According to DFT (r2SCAN), Sc2RhSn6 [Cmmm] has an electrons per atom (filled shells, Sn 5p) of 2.7 and a band centre from the Fermi level (filled shells, Sn 5p) of -3.20 eV.

According to DFT (r2SCAN), Ni2PtSn [Fm-3m] has an electrons per atom (filled shells, Sn 5p) of 3.0 and a band centre from the Fermi level (filled shells, Sn 5p) of -4.60 eV.

According to DFT (r2SCAN), CsNa(BF4)2 [R-3] has an electrons per atom (filled shells, Cs 5p) of 6.0, a band centre from the valence band top (filled shells, Cs 5p) of -3.42 eV, an electrons per atom (filled shells, B 2p) of 0.8, a band centre from the valence band top (filled shells, B 2p) of -3.98 eV, an electrons per atom (filled shells, F 2p) of 5.6 and a band centre from the valence band top (filled shells, F 2p) of -1.68 eV.

According to r2SCAN+rVV10, Ba4AgBi8 [Pmm2] has an electrons per atom (filled shells, Ba 5p) of 6.0, a band centre from the Fermi level (filled shells, Ba 5p) of -13.93 eV, an electrons per atom (filled shells, Ag 4d) of 9.8, a band centre from the Fermi level (filled shells, Ag 4d) of -5.18 eV, an electrons per atom (filled shells, Bi 6s) of 1.9 and a band centre from the Fermi level (filled shells, Bi 6s) of -10.72 eV.

According to DFT (r2SCAN), VNiPt4 [Cmmm] has an electrons per atom (filled shells, V 3d) of 3.8, a band centre from the Fermi level (filled shells, V 3d) of -2.98 eV, an electrons per atom (filled shells, Ni 3d) of 8.7, a band centre from the Fermi level (filled shells, Ni 3d) of -2.21 eV, an electrons per atom (filled shells, Pt 5d) of 8.9 and a band centre from the Fermi level (filled shells, Pt 5d) of -3.86 eV.

At the DFT (r2SCAN) level, Pd15ZnBi4 [P4/mmm] shows an electrons per atom (filled shells, Bi 6p) of 2.9 and a band centre from the Fermi level (filled shells, Bi 6p) of -4.78 eV.

According to r2SCAN+U+rVV10, RbCaMnI5 [C2/c] has an electrons per atom (filled shells, Rb 4p) of 6.0, a band centre from the valence band top (filled shells, Rb 4p) of -9.85 eV, an electrons per atom (filled shells, Mn 3d) of 5.3, a band centre from the valence band top (filled shells, Mn 3d) of -3.52 eV, an electrons per atom (filled shells, I 5p) of 5.7 and a band centre from the valence band top (filled shells, I 5p) of -1.20 eV.

At the DFT (r2SCAN) level, Cr2MnGeN [I4/mcm] shows an electrons per atom (filled shells, Cr 3d) of 5.0, a band centre from the Fermi level (filled shells, Cr 3d) of -2.19 eV, an electrons per atom (filled shells, Mn 3d) of 5.6, a band centre from the Fermi level (filled shells, Mn 3d) of -2.94 eV, an electrons per atom (filled shells, Ge 4s) of 1.4 and a band centre from the Fermi level (filled shells, Ge 4s) of -9.46 eV.

According to r2SCAN+rVV10, C16H17BrN2O4 [P-1] has an electrons per atom (filled shells, N 2p) of 3.5, a band centre from the valence band top (filled shells, N 2p) of -5.08 eV, an electrons per atom (filled shells, Br 4p) of 5.1 and a band centre from the valence band top (filled shells, Br 4p) of -2.77 eV.

According to DFT (r2SCAN), VCrMnRu [F-43m] has an electrons per atom (filled shells, Ru 4d) of 7.4 and a band centre from the Fermi level (filled shells, Ru 4d) of -3.02 eV.

At the r2SCAN+rVV10 level, Cu3NbTe3S [R3m] shows an electrons per atom (filled shells, Te 5p) of 4.4, a band centre from the valence band top (filled shells, Te 5p) of -3.04 eV, an electrons per atom (filled shells, S 3p) of 4.6 and a band centre from the valence band top (filled shells, S 3p) of -4.19 eV.

At the DFT (r2SCAN) level, Ba2Rh2Ga3 [C2/m] shows an electrons per atom (filled shells, Ba 5p) of 5.9, a band centre from the Fermi level (filled shells, Ba 5p) of -13.92 eV, an electrons per atom (filled shells, Rh 4d) of 8.6, a band centre from the Fermi level (filled shells, Rh 4d) of -2.29 eV, an electrons per atom (filled shells, Ga 4s) of 1.3 and a band centre from the Fermi level (filled shells, Ga 4s) of -6.46 eV.

According to DFT (r2SCAN), HfNiIrIn [F-43m] has an electrons per atom (filled shells, Hf 5d) of 3.1, a band centre from the Fermi level (filled shells, Hf 5d) of -3.22 eV, an electrons per atom (filled shells, Ni 3d) of 8.8, a band centre from the Fermi level (filled shells, Ni 3d) of -2.33 eV, an electrons per atom (filled shells, Ir 5d) of 8.0 and a band centre from the Fermi level (filled shells, Ir 5d) of -3.22 eV.

At the DFT (r2SCAN) level, ScCrRu4Ga2 [P4/mmm] shows an electrons per atom (filled shells, Sc 3d) of 1.9, a band centre from the Fermi level (filled shells, Sc 3d) of -2.17 eV, an electrons per atom (filled shells, Cr 3d) of 4.8, a band centre from the Fermi level (filled shells, Cr 3d) of -2.65 eV, an electrons per atom (filled shells, Ru 4d) of 7.4 and a band centre from the Fermi level (filled shells, Ru 4d) of -2.22 eV.

At the DFT (r2SCAN) level, Cu3Au-type NbIr3 shows an electrons per atom (filled shells, Nb 4d) of 4.1, a band centre from the Fermi level (filled shells, Nb 4d) of -3.83 eV, an electrons per atom (filled shells, Ir 5d) of 7.9 and a band centre from the Fermi level (filled shells, Ir 5d) of -3.64 eV.

At the DFT (r2SCAN) level, PuRh2Si2 [I4/mmm] shows an electrons per atom (filled shells, Pu 6d) of 2.5, a band centre from the Fermi level (filled shells, Pu 6d) of -3.49 eV, an electrons per atom (filled shells, Pu 5f) of 5.3, a band centre from the Fermi level (filled shells, Pu 5f) of -1.00 eV, an electrons per atom (filled shells, Rh 4d) of 8.3 and a band centre from the Fermi level (filled shells, Rh 4d) of -3.29 eV.

According to DFT (r2SCAN), Tm6Co2Ga [Immm] has an electrons per atom (filled shells, Tm 5d) of 2.1, a band centre from the Fermi level (filled shells, Tm 5d) of -1.61 eV, an electrons per atom (filled shells, Co 3d) of 8.0, a band centre from the Fermi level (filled shells, Co 3d) of -1.63 eV, an electrons per atom (filled shells, Ga 4s) of 1.2 and a band centre from the Fermi level (filled shells, Ga 4s) of -6.30 eV.

According to DFT (r2SCAN), Ti8Sb [I4/mmm] has an electrons per atom (filled shells, Ti 3d) of 3.0, a band centre from the Fermi level (filled shells, Ti 3d) of -1.20 eV, an electrons per atom (filled shells, Sb 5s) of 1.5, a band centre from the Fermi level (filled shells, Sb 5s) of -10.59 eV, an electrons per atom (filled shells, Sb 5p) of 3.9 and a band centre from the Fermi level (filled shells, Sb 5p) of -3.99 eV.

At the r2SCAN+U level, RbMoF4 [P21/c] shows an electrons per atom (filled shells, Rb 4p) of 6.0, a band centre from the valence band top (filled shells, Rb 4p) of -9.35 eV, an electrons per atom (filled shells, Mo 4d) of 3.8, a band centre from the valence band top (filled shells, Mo 4d) of -2.48 eV, an electrons per atom (filled shells, F 2p) of 5.7 and a band centre from the valence band top (filled shells, F 2p) of -4.23 eV.

At the r2SCAN+rVV10 level, LiTlThTe3 [Cmcm] shows an electrons per atom (filled shells, Tl 6s) of 1.9, a band centre from the valence band top (filled shells, Tl 6s) of -4.55 eV, an electrons per atom (filled shells, Tl 6p) of 1.0, an electrons per atom (filled shells, Th 6d) of 2.4, an electrons per atom (filled shells, Th 5f) of 0.6 and a band centre from the valence band top (filled shells, Th 5f) of -0.97 eV.

According to DFT (r2SCAN), Y2MgRh5B2 [P4/mbm] has an electrons per atom (filled shells, Y 4d) of 2.1, a band centre from the Fermi level (filled shells, Y 4d) of -2.94 eV, an electrons per atom (filled shells, Rh 4d) of 8.3, a band centre from the Fermi level (filled shells, Rh 4d) of -2.74 eV, an electrons per atom (filled shells, B 2p) of 2.4 and a band centre from the Fermi level (filled shells, B 2p) of -4.06 eV.

At the r2SCAN+rVV10 level, Y6Ir2AuTe3 [C2/m] shows an electrons per atom (filled shells, Y 4d) of 2.0, a band centre from the Fermi level (filled shells, Y 4d) of -2.72 eV, an electrons per atom (filled shells, Ir 5d) of 8.2, a band centre from the Fermi level (filled shells, Ir 5d) of -2.54 eV, an electrons per atom (filled shells, Au 5d) of 9.6 and a band centre from the Fermi level (filled shells, Au 5d) of -5.28 eV.

According to DFT (r2SCAN), Mg2ZrGa [P4/mmm] has an electrons per atom (filled shells, Zr 4d) of 3.6, a band centre from the Fermi level (filled shells, Zr 4d) of -1.53 eV, an electrons per atom (filled shells, Ga 4s) of 1.4, a band centre from the Fermi level (filled shells, Ga 4s) of -6.40 eV, an electrons per atom (filled shells, Ga 4p) of 3.0 and a band centre from the Fermi level (filled shells, Ga 4p) of -2.33 eV.

According to DFT (r2SCAN), Ta2NbAu2 [I4/mmm] has an electrons per atom (filled shells, Ta 5d) of 3.9, a band centre from the Fermi level (filled shells, Ta 5d) of -2.29 eV, an electrons per atom (filled shells, Nb 4d) of 4.4, a band centre from the Fermi level (filled shells, Nb 4d) of -1.89 eV, an electrons per atom (filled shells, Au 5d) of 9.5 and a band centre from the Fermi level (filled shells, Au 5d) of -5.36 eV.

At the DFT (r2SCAN) level, TbCoH6 [R-3m] shows an electrons per atom (filled shells, Tb 5d) of 1.8, a band centre from the valence band top (filled shells, Tb 5d) of -3.18 eV, an electrons per atom (filled shells, Co 3d) of 7.9, a band centre from the valence band top (filled shells, Co 3d) of -1.13 eV, an electrons per atom (filled shells, H 1s) of 1.2 and a band centre from the valence band top (filled shells, H 1s) of -3.47 eV.

At the r2SCAN+rVV10 level, GaNb4Te4Se4 [F-43m] shows an electrons per atom (filled shells, Ga 4s) of 1.1, a band centre from the valence band top (filled shells, Ga 4s) of -7.43 eV, an electrons per atom (filled shells, Ga 4p) of 1.9, an electrons per atom (filled shells, Nb 4d) of 4.1, a band centre from the valence band top (filled shells, Nb 4d) of -2.37 eV and an electrons per atom (filled shells, Te 5s) of 1.7.

At the DFT (r2SCAN) level, PdPt3Ag2 [P-3m1] shows an electrons per atom (filled shells, Pd 4d) of 9.2, a band centre from the Fermi level (filled shells, Pd 4d) of -2.52 eV, an electrons per atom (filled shells, Pt 5d) of 9.0, a band centre from the Fermi level (filled shells, Pt 5d) of -2.92 eV, an electrons per atom (filled shells, Ag 4d) of 9.8 and a band centre from the Fermi level (filled shells, Ag 4d) of -4.47 eV.

According to DFT (r2SCAN), YCo9Si4 [I4/mcm] has an electrons per atom (filled shells, Y 4d) of 2.2, a band centre from the Fermi level (filled shells, Y 4d) of -2.98 eV, an electrons per atom (filled shells, Co 3d) of 7.9, a band centre from the Fermi level (filled shells, Co 3d) of -2.44 eV, an electrons per atom (filled shells, Si 3p) of 3.1 and a band centre from the Fermi level (filled shells, Si 3p) of -4.47 eV.

At the DFT (r2SCAN) level, Pd5CuGa6 [Cmmm] shows an electrons per atom (filled shells, Ga 4p) of 2.2 and a band centre from the Fermi level (filled shells, Ga 4p) of -4.35 eV.

According to DFT (r2SCAN), SrYPd4 [F-43m] has an electrons per atom (filled shells, Y 4d) of 1.9, a band centre from the Fermi level (filled shells, Y 4d) of -2.52 eV, an electrons per atom (filled shells, Pd 4d) of 9.4 and a band centre from the Fermi level (filled shells, Pd 4d) of -2.87 eV.

According to r2SCAN+rVV10, C16H24CoN6O12 [P-1] has an electrons per atom (filled shells, C 2p) of 2.4, a band centre from the valence band top (filled shells, C 2p) of -6.41 eV, an electrons per atom (filled shells, O 2p) of 4.7 and a band centre from the valence band top (filled shells, O 2p) of -4.73 eV.

According to r2SCAN+rVV10, C5H6AgNO3 [P21/c] has an electrons per atom (filled shells, N 2p) of 3.7, a band centre from the valence band top (filled shells, N 2p) of -5.79 eV, an electrons per atom (filled shells, H 1s) of 0.7 and a band centre from the valence band top (filled shells, H 1s) of -6.04 eV.